{"compound": "brezinaite (Cr3S4)", "experiment": "density = 4.12 g/cm³ (brezinaite)", "method": "r2SCAN", "crystal density [g cm⁻³]": 3.90, "Fermi-level density of states [per eV per atom]": 0.17}
{"compound": "half-Heusler HfPtGe", "method": "PBE", "formation enthalpy [eV atom⁻¹]": -0.93}
{"compound": "B3 BeSe", "system": "biaxially strained by -1.5% in the (001) plane", "method": "AM05", "harmonic mean of the directional hole effective masses [m0]": 0.351}
{"compound": "face-centered cubic La", "system": "biaxially strained by +1% in the (001) plane", "method": "WC", "mean density of states in a window of roughly ±0.2 eV centred on E_F [states/eV per atom]": 1.799, "average Fermi velocity [10⁵ m/s]": 4.585}